Task: estimate the PBEsol result for vanadium dioxide(R).
Answer: unit-cell volume 58.41 Å³ and number of atoms in the cell 6

Task: estimate the vdW-DF-cx result for AuRb4Br3 in Cmmm.
Answer: unit cell volume (Z = 2) 656.5 Å³ and volume per atom 41.03 Å³

Q: What does MEAM (force field) give for NiCoFe2 in P4/mmm (remark: doubtful: it relaxed to a cell whose proportions differ from the given one's by over 8%)?
A: The volume of the unit cell (4 atoms) is 45.59 Å³.

Task: estimate the PBEsol result for Cr2AlNaO8 in C2/m.
Answer: unit cell volume 311.1 Å³ and number of formula units Z 2

Task: estimate the r2SCAN+rVV10 result for IrTaHf2O8 in Cmm2.
Answer: conventional cell volume 285.3 Å³ and number of atoms in the cell 24

Task: estimate the r2SCAN+rVV10 result for BeIrCa in P4/nmm.
Answer: unit cell volume 123.5 Å³ and number of formula units Z 2

Task: estimate the PBEsol result for alpha-lithium aluminate in R-3m.
Answer: unit cell volume (hexagonal axes) 96.72 Å³ and number of atoms in the cell 12

Q: What does r2SCAN+rVV10 give for Rb2Hg3Se4 in Cm?
A: The cell volume (Z = 2) is 536.6 Å³.

Q: What does r2SCAN+rVV10 give for WC-type molybdenum monocarbide?
A: The unit cell volume is 20.64 Å³ and the number of atoms in the cell is 2.

Q: What does r2SCAN give for Bi4FeNa4As in I4/mmm?
A: The unit cell volume (40 atoms) is 1062 Å³ and the volume per atom is 26.54 Å³.

Q: What does HSE06+D3 give for Ag2CdSiTe4 in Pc?
A: The cell volume is 478.4 Å³, the number of atoms in the cell is 16 and the volume per atom is 29.90 Å³.

Q: What does r2SCAN give for Ca2PF in Pmmn?
A: The conventional cell volume is 169.6 Å³, the number of atoms in the cell is 8 and the volume per atom is 21.20 Å³.

Task: estimate the r2SCAN result for SnGeTe2 in Pmc21.
Answer: cell volume V 253.8 Å³, number of formula units Z 2 and volume per atom 31.72 Å³

Task: estimate the EAM (force field) result for CuNi in R-3m.
Answer: unit cell volume (hexagonal axes, Z = 6) 136.3 Å³

Task: estimate the r2SCAN result for C15 Rh2Gd.
Answer: cell volume V 425.8 Å³, number of atoms in the cell 24 and volume per atom 17.74 Å³

Q: What does LAK give for GaRuMg in Pmmm?
A: The conventional cell volume (3 atoms) is 56.12 Å³.